Calculated properties

Task: estimate the r²SCAN result for Ce₂TaIr₄Si₃ in P4̄m2.
Answer: resistivity times mean free path along worst axis 105 ×10⁻¹⁶ Ω m²